Computed values

crystal; space group; system; method; remark; result; experimental value
(001)-oriented tetragonal BaO₆SrTi₂ surface; P4/mmm; -; r2SCAN; -; surface energy 1.11 J/m2; -
orthorhombic Al₃Cu₂HfNiY₂; Amm2; -; r2SCAN; -; "elastic stiffness constant C44 52.8 GPa; elastic stiffness constant C55 64.4 GPa; elastic stiffness constant C66 86.6 GPa"; -
orthorhombic Li₂Sn; Cmcm; -; r2SCAN; -; "interband ε_2 at 0.5 eV 20; interband ε_2 at 0.75 eV 21; interband ε_2 at 1 eV 19; interband ε_2 at 1.25 eV 18; interband ε_2 at 1.5 eV 16; interband ε_2 at 2 eV 21"; -
RbMgSbI6; P312; -; AM05; -; V/N 47.3 Å³/atom; -
monoclinic BiO₆Ra₂Ta; C2/m; -; r2SCAN; -; "hole effective mass at 8 degrees from the crystallographic c direction 0.39 mₑ; m* of holes at 8° from the normal to (100) 0.40 mₑ; effective hole mass parallel to b 0.41 mₑ"; -
orthorhombic As₃Sb; Pmm2; -; r2SCAN; -; density of states at the Fermi energy including spin-orbit interaction 0.08 per eV per atom; -
rhombohedral Ca₂Co₃Zn; R3̄m; -; PBEsol; -; "density of states within about 0.2 eV of the Fermi energy 0.734 states/eV per atom; spin polarisation in the vicinity of the Fermi level -46.42 %; shear modulus (VRH average) 37.71 GPa; E_Hill 99.27 GPa; elastic modulus C11 158.7 GPa; elastic modulus C12 79.10 GPa"; -
(022̄1)-oriented rhombohedral Ir₂Se₃Te₃ surface; R3̄; -; r2SCAN+rVV10; -; surface energy 0.18 J/m2; -
cubic Cu₂Ge; Fm3̄m; -; LDA; -; "density of states within about 0.2 eV of the Fermi energy 0.362 states/eV per atom; mean Fermi speed 10.79 10⁵ m/s; shear modulus (VRH average) 21.35 GPa; E_Hill 60.72 GPa; elastic modulus C11 146.1 GPa; elastic modulus C12 122.6 GPa"; -
(110)-oriented monoclinic B₃Ni₄ surface; -; non-spin-polarized; r2SCAN; -; vacuum work function 4.99 eV; -
monoclinic Rb₂Se₃Te₂; C2/m; -; r2SCAN+rVV10; -; density of states at the Fermi energy including spin-orbit interaction 0.29 per eV per atom; -
monoclinic AsPSb₂Sr₆; P2₁/c; at T = 300 K; r2SCAN+rVV10; -; "cutoff frequency for 50% of the phonon heat transport in 100 nm grains 65 cm⁻¹; cutoff frequency for 90% of the phonon heat transport in 100 nm grains 152 cm⁻¹"; -
tetragonal CaSr₈; I4/mmm; -; r2SCAN; -; bulk modulus (K) 11.5 GPa; -
rhombohedral GaMg₃O₆Sc; R3m; -; PBEsol; -; V/N 11.5 Å³/atom; -
trigonal Co₂IrSb₆; P3̄1m; -; r2SCAN; -; "reflectivity (450 nm) 60 %; reflectivity (550 nm) 55 %; reflectivity (633 nm) 50 %; reflectivity (650 nm) 49 %"; -
Ca2BiCrO6; Cmc21; at 300 K; r2SCAN+U; -; C_V per unit volume 2.26 MJ/(m³ K); -
orthorhombic Au₂S₄SiSr; I222; -; PBEsol; -; E_form -0.82 eV atom⁻¹; -
orthorhombic Ta₃W; Cmmm; -; r2SCAN; -; "interband ε_2 at 0.5 eV 59; interband ε_2 at 0.75 eV 23; interband ε_2 at 1 eV 13; interband ε_2 at 1.25 eV 11; interband ε_2 at 1.5 eV 9.8; interband ε_2 at 2 eV 15"; -
amorphous Ta60Nb40 oxide; -; -; r2SCAN+rVV10; a learned potential made the glass; "constant-volume specific heat (harmonic approximation, 500 K) 0.413 kJ/(kg K); constant-volume specific heat (harmonic approximation, 600 K) 0.428 kJ/(kg K)"; -
tetragonal BaFSe₂Sn; P4/nmm; -; r2SCAN+rVV10; -; "zz component of the F electric-field-gradient tensor in its principal axis system 1.06 ×10²¹ V/m²; asymmetry parameter of the electric field gradient at F 0.00"; -
high-pressure clinoenstatite (MgO₃Si); C2/c; under biaxial strain of -2.25% in the (001) plane; HSE06+BSE; -; 589 nm refractive index with excitonic contributions included 1.723; unstrained MgO3Si (clinoenstatite): refractive index = 1.66 (at 589 nm, single value)
orthorhombic AgNa₂ORbS; Pmn2₁; -; HSE06; -; computed energy band gap 2.75 eV; -
tetragonal AlInP₂ (112) [zincblende (110)] deposited on tetragonal CuBSe₂ (101); -; -; r2SCAN+rVV10; -; "work of interfacial separation 1.11 J/m2; shortest film–substrate distance 2.15 angstrom; potential step due to the interface dipole 0.03 eV"; -
hexagonal Ir₆Si₄Sr; P6̄m2; -; r2SCAN; -; ρλ product along the least favorable axis 24.5 ×10⁻¹⁶ Ω m²; -
rhombohedral Al₁₀Ga₃O₁₇; R3̄m; -; r2SCAN; -; V/N 10.5 Å³/atom; -
triclinic Al₇FMnNb₈O₃₁; P1; -; r2SCAN; -; "mass per unit volume 4.33 g/cm^3; energy relative to competing phases 31 meV atom⁻¹; E_coh 6.54 eV atom⁻¹"; -
orthorhombic Bi₂GaPd₃; Cmc2₁; -; r2SCAN; -; DOS at E_F 0.26 per eV per atom; -
Cu2GaAlSe4; I-4; -; r2SCAN; -; elastic stiffness constant C16 -0.2 GPa; -
rhombohedral Ca₄O₆Pd; R3̄c; -; Boltzmann equation in r2SCAN; -; "proportion of κ_L due to wave-like phonon tunnelling at room temperature (Boltzmann equation, r2SCAN) 13.84 %; highest-to-lowest directional ratio of lattice thermal conductivity κ_l at room temperature obtained by solving the BTE with r2SCAN force constants 1.57; lattice thermal conductivity along the least conductive direction at room temperature (BTE, r2SCAN) 3.46 W m-1 K-1; mean relative phonon linewidth at room temperature (BTE, r2SCAN) 2.05 %; directionally averaged lattice thermal conductivity κ_L at room temperature from the r2SCAN phonon BTE 4.13 W m-1 K-1"; -
tetragonal N₅Zr₄; I4/m; -; r2SCAN; -; "real part of the dielectric function at 633 nm 6.0; ε″(633 nm) 1.7"; -
orthorhombic GeS; -; -; r2SCAN+D4; -; energy relative to competing phases 59 meV atom⁻¹; -
orthorhombic Cu₂Pd₃Pt₃; Immm; -; AM05; -; density of states within about 0.4 eV of the Fermi energy 1.259 states/eV per atom; -